Calculated properties

[DFT-r2SCAN] Sr2ThNb2WO12 in C2/c: net magnetisation per formula unit = 0.00 μ_B
[r2SCAN+rVV10] Pr₂MgSb₄ (praseodymium magnesium antimonide) in P-4m2 (remark: 4f moments left out): net magnetisation per formula unit = 0.00 μ_B
[DFT-r2SCAN] LaTiGe₃ (lanthanum titanium germanide) in P6₃/mmc: net magnetisation per formula unit = 0.00 μ_B
[optB88-vdW] NiBa₂O₂F₂ in I4/mmm (remark: another spin order may be lower): net magnetisation per formula unit = 1.10 μ_B
[LMBJ] Ca₂MnO₃ (calcium manganese oxide) in Immm: net magnetisation per formula unit = 0.00 μ_B
[r2SCAN+rVV10] Re₂SCl₈ in C2/m: net magnetisation per formula unit = 0.00 μ_B
[rev-vdW-DF2] beta-In₂Se₃: net magnetisation per formula unit = 0.00 μ_B
[DFT-r2SCAN] ScGaS₃ (scandium gallium sulfide) in Pnma: net magnetisation per formula unit = 0.00 μ_B
[r2SCAN+rVV10] HgP₂Br₂ in P2₁: net magnetisation per formula unit = 0.00 μ_B
[r2SCAN+rVV10] MgIn2N2 in R-3m: net magnetisation per formula unit = 0.00 μ_B
[r2SCAN+rVV10] CsPt₅GaP₂ (cesium platinum gallium phosphide) in P4/mmm: net magnetisation per formula unit = 0.00 μ_B
[DFT-r2SCAN] YHSe in P-6m2: net magnetisation per formula unit = 0.00 μ_B
[DFT-r2SCAN] Nd₂Zn₆Ge₃ (neodymium zinc germanide) in P-62m (remark: 4f moments left out): net magnetisation per formula unit = 0.00 μ_B
[DFT-r2SCAN] Ag₂NiPbO₄ (silver nickel lead oxide) in P2/m (remark: not the ground state): net magnetisation per formula unit = 2.00 μ_B
[DFT-r2SCAN] tetragonal InLiO₂: net magnetisation per formula unit = 0.00 μ_B
[DFT-r2SCAN] Re₂VNbBa₂O₁₄ in R3: net magnetisation per formula unit = 0.00 μ_B